Computed values

DFT-HSE06 run on Ta4NbW [C2/m, #12] finished: mean density of states in a window of roughly ±0.2 eV centred on E_F = 0.898 states/eV per atom
DFT-r2SCAN run on CuIn3 [P63/mmc, #194] finished: mean density of states in a window of roughly ±0.2 eV centred on E_F = 0.375 states/eV per atom, total-energy difference E − E_P3m1 = 54.16 meV per atom